{"compound": "monoclinic ScP3O9 (scandium metaphosphate)", "space_group": "Cc", "method": "r2SCAN", "Cv(50 K) [J/(mol K)]": 31, "Cv(100 K) [J/(mol K)]": 79, "Cv(200 K) [J/(mol K)]": 153, "Cv(298 K) [J/(mol K)]": 202, "Cv(600 K) [J/(mol K)]": 273, "Cv(1000 K) [J/(mol K)]": 303}
{"compound": "orthorhombic NiAgPt", "space_group": "Imma", "system": "under 4.5 GPa pressure", "method": "PBEsol+DMFT", "linear specific heat coefficient γ [mJ/(mol K²)]": 40.86}
{"compound": "rhombohedral Mg6Cu7", "space_group": "R-3m", "method": "r2SCAN", "hull distance [meV atom⁻¹]": 16, "cohesion energy [eV per atom]": 2.98, "total density of states (TDOS) at EF [per eV per atom]": 0.36, "Sommerfeld constant without mass enhancement [mJ/(mol K²)]": 11.2, "ρ_calc [g/cm³]": 4.99}
{"compound": "AlHf4S8", "space_group": "F-43m", "method": "r2SCAN", "hull distance [meV atom⁻¹]": 34, "cohesion energy [eV per atom]": 5.69, "total density of states (TDOS) at EF [per eV per atom]": 0.32, "Sommerfeld constant without mass enhancement [mJ/(mol K²)]": 9.8, "ρ_calc [g/cm³]": 6.10, "formation energy per atom including spin-orbit coupling [eV per atom]": -1.638}
{"compound": "amorphous Ga41Sn38Zn21 oxide", "method": "r2SCAN+rVV10", "remark": "a learned potential made the glass", "vibrational entropy at room temperature [k_B per atom]": 2.41, "zero-point vibrational energy [meV atom⁻¹]": 68.0}
{"compound": "tetragonal CrPd15Cu4", "space_group": "P4/mmm", "method": "r2SCAN", "hull distance [meV atom⁻¹]": 4, "cohesion energy [eV per atom]": 4.11, "total density of states (TDOS) at EF [per eV per atom]": 1.18, "Sommerfeld constant without mass enhancement [mJ/(mol K²)]": 55.4, "ρ_calc [g/cm³]": 11.09}
{"compound": "cubic Ba4YBi3O12", "space_group": "Im-3m", "method": "r2SCAN", "hull distance [meV atom⁻¹]": 48, "cohesion energy [eV per atom]": 4.95, "total density of states (TDOS) at EF [per eV per atom]": 0.19, "Sommerfeld constant without mass enhancement [mJ/(mol K²)]": 9.0, "ρ_calc [g/cm³]": 7.40, "formation energy per atom including spin-orbit coupling [eV per atom]": -2.214}
{"compound": "monoclinic Pt3Sn4", "space_group": "C2/m", "method": "r2SCAN", "hull distance [meV atom⁻¹]": 69, "cohesion energy [eV per atom]": 4.77, "total density of states (TDOS) at EF [per eV per atom]": 0.30, "Sommerfeld constant without mass enhancement [mJ/(mol K²)]": 4.97, "ρ_calc [g/cm³]": 12.02, "formation energy per atom including spin-orbit coupling [eV per atom]": -0.438}
{"compound": "tetragonal WCo8", "space_group": "I4/mmm", "method": "PBEsol+DMFT", "linear specific heat coefficient γ [mJ/(mol K²)]": 69.399}
{"compound": "triclinic HfNbSeSTe2", "space_group": "P1", "method": "PBEsol+DMFT", "linear specific heat coefficient γ [mJ/(mol K²)]": 8.532}
{"compound": "U3O8(OH)2", "space_group": "P-1", "method": "r2SCAN", "S_vib at 50 K [J/(mol K)]": 32, "S_vib at 100 K [J/(mol K)]": 96, "S_vib at 200 K [J/(mol K)]": 219, "S_vib at 298 K [J/(mol K)]": 320, "S_vib at 600 K [J/(mol K)]": 531, "S_vib at 1000 K [J/(mol K)]": 705}
{"compound": "trigonal Hf4FeAl2O", "space_group": "P-3m1", "method": "PBEsol+DMFT", "linear specific heat coefficient γ [mJ/(mol K²)]": 14.344}
{"compound": "orthorhombic BaIrGe2", "space_group": "Cmcm", "method": "r2SCAN", "hull distance [meV atom⁻¹]": 82, "cohesion energy [eV per atom]": 4.82, "total density of states (TDOS) at EF [per eV per atom]": 0.51, "Sommerfeld constant without mass enhancement [mJ/(mol K²)]": 4.84, "ρ_calc [g/cm³]": 8.62, "formation energy per atom including spin-orbit coupling [eV per atom]": -0.586}
{"compound": "monoclinic Ba3Pd2Bi4", "space_group": "C2/m", "method": "r2SCAN+rVV10", "hull distance [meV atom⁻¹]": 31, "cohesion energy [eV per atom]": 3.71, "total density of states (TDOS) at EF [per eV per atom]": 0.19, "Sommerfeld constant without mass enhancement [mJ/(mol K²)]": 4.14, "ρ_calc [g/cm³]": 8.06, "formation energy per atom including spin-orbit coupling [eV per atom]": -0.839}
{"compound": "orthorhombic Sr2Cu2O5", "space_group": "Pbam", "system": "-3% [001] uniaxial strain", "method": "PBEsol+DMFT", "linear specific heat coefficient γ [mJ/(mol K²)]": 1.269}
{"compound": "Heusler Ni2TaAl", "method": "r2SCAN", "isobaric heat capacity at room temperature [J/(mol K)]": 96.4, "heat capacity per unit mass at room temperature [J/g·K]": 0.296, "electronic specific heat Cel [J/(mol K)]": 1.6}
{"compound": "monoclinic CsRb2Cu2Cl6", "space_group": "C2/m", "method": "r2SCAN+rVV10", "hull distance [meV atom⁻¹]": 59, "cohesion energy [eV per atom]": 3.26, "total density of states (TDOS) at EF [per eV per atom]": 0.57, "Sommerfeld constant without mass enhancement [mJ/(mol K²)]": 14.7, "ρ_calc [g/cm³]": 3.05}
{"compound": "cubic V4N", "space_group": "Pm-3m", "system": "under biaxial strain of -1% in the (110) plane", "method": "PBEsol+DMFT", "linear specific heat coefficient γ [mJ/(mol K²)]": 21.320}
{"compound": "orthorhombic Bi(SeO3)Cl", "space_group": "Pnma", "method": "r2SCAN", "S_vib at 50 K [J/(mol K)]": 25.2, "S_vib at 100 K [J/(mol K)]": 64.8, "S_vib at 200 K [J/(mol K)]": 127.2, "S_vib at 298 K [J/(mol K)]": 173.4, "S_vib at 600 K [J/(mol K)]": 266.4, "S_vib at 1000 K [J/(mol K)]": 339.6}
{"compound": "orthorhombic BaCu3O4", "space_group": "Cmmm", "method": "PBEsol+DMFT", "linear specific heat coefficient γ [mJ/(mol K²)]": 24.384}
{"compound": "orthorhombic Y2IrP", "space_group": "Amm2", "method": "r2SCAN", "hull distance [meV atom⁻¹]": 104, "cohesion energy [eV per atom]": 5.95, "total density of states (TDOS) at EF [per eV per atom]": 0.34, "Sommerfeld constant without mass enhancement [mJ/(mol K²)]": 3.24, "ρ_calc [g/cm³]": 7.91, "formation energy per atom including spin-orbit coupling [eV per atom]": -1.250}
{"compound": "tetragonal Ba3Sc2S6", "space_group": "I4/mmm", "method": "r2SCAN+rVV10", "S_vib at 50 K [J/(mol K)]": 51, "S_vib at 100 K [J/(mol K)]": 141, "S_vib at 200 K [J/(mol K)]": 283, "S_vib at 298 K [J/(mol K)]": 381, "S_vib at 600 K [J/(mol K)]": 564, "S_vib at 1000 K [J/(mol K)]": 703}
{"compound": "rhombohedral Y3MnAu5", "space_group": "R-3", "method": "r2SCAN", "S_vib at 50 K [J/(mol K)]": 83.7, "S_vib at 100 K [J/(mol K)]": 192.6, "S_vib at 200 K [J/(mol K)]": 333.0, "S_vib at 298 K [J/(mol K)]": 419.4, "S_vib at 600 K [J/(mol K)]": 574.2, "S_vib at 1000 K [J/(mol K)]": 688.5}
{"compound": "Sc4TaNbCo6", "space_group": "I4/mmm", "method": "PBEsol+DMFT", "linear specific heat coefficient γ [mJ/(mol K²)]": 52.37}
{"compound": "K3Ca2PtO6", "space_group": "C2/m", "method": "r2SCAN", "hull distance [meV atom⁻¹]": 17, "cohesion energy [eV per atom]": 4.33, "total density of states (TDOS) at EF [per eV per atom]": 0.52, "Sommerfeld constant without mass enhancement [mJ/(mol K²)]": 14.5, "ρ_calc [g/cm³]": 4.59, "formation energy per atom including spin-orbit coupling [eV per atom]": -1.899}
{"compound": "TaTcIrAl", "space_group": "F-43m", "system": "(110) surface, 6.5 Å film", "method": "PBEsol+DMFT", "linear specific heat coefficient γ [mJ/(mol K²)]": 10.080}
{"compound": "orthorhombic CePdGa", "space_group": "Pnma", "method": "r2SCAN", "hull distance [meV atom⁻¹]": 0.0, "cohesion energy [eV per atom]": 4.50, "total density of states (TDOS) at EF [per eV per atom]": 0.66, "Sommerfeld constant without mass enhancement [mJ/(mol K²)]": 4.65, "ρ_calc [g/cm³]": 8.36}
{"compound": "tetragonal Ni4Pt4Cu", "space_group": "I4/mmm", "system": "under biaxial strain of -1.5% in the (110) plane", "method": "PBEsol+DMFT", "linear specific heat coefficient γ [mJ/(mol K²)]": 73.521}
{"compound": "monoclinic Co4PdPt3", "space_group": "Cm", "method": "PBEsol+DMFT", "linear specific heat coefficient γ [mJ/(mol K²)]": 148.88}
{"compound": "tetragonal CrGa", "space_group": "P4/nmm", "method": "PBEsol+DMFT", "linear specific heat coefficient γ [mJ/(mol K²)]": 2.956}
{"compound": "amorphous Si49Al26B25 oxide", "method": "r2SCAN+rVV10", "remark": "a learned potential made the glass", "vibrational entropy at room temperature [k_B per atom]": 1.67, "zero-point vibrational energy [meV atom⁻¹]": 107}
{"compound": "orthorhombic Ag2ZnF5", "space_group": "Cmcm", "method": "r2SCAN", "hull distance [meV atom⁻¹]": 74, "cohesion energy [eV per atom]": 3.14, "total density of states (TDOS) at EF [per eV per atom]": 0.23, "Sommerfeld constant without mass enhancement [mJ/(mol K²)]": 4.24, "ρ_calc [g/cm³]": 5.04}